Computed values

Ge6SSe5 [P2/m] by PBE => unit cell volume 267.2 Å³, number of atoms in the cell 12, volume per atom 22.27 Å³
TiO2(B) [C2/m] by LDA => unit cell volume (24 atoms) 276.3 Å³
AlTaO4 [F-43m] by PBEsol+U => unit cell volume 569.0 Å³, number of atoms in the cell 24
VAg6In [P4/mmm] by HSE06 (remark: not the ground state) => unit cell volume 146.0 Å³, number of formula units Z 1
Mg2GeSiAs4 [I-42m] by PET-MAD-S 1.6 (machine-learned potential) => unit cell volume 386.2 Å³, number of atoms in the cell 16, volume per atom 24.14 Å³
β-strontium bromide [Fm-3m] by r2SCAN => unit cell volume (Z = 4) 406.0 Å³, volume per atom 33.83 Å³
cubic boron arsenide by PBEsol => unit cell volume (Z = 4) 108.5 Å³, volume per atom 13.56 Å³
Fe3Co3Si2 [R3m] by r2SCAN => unit cell volume (hexagonal axes) 260.4 Å³, number of formula units Z 3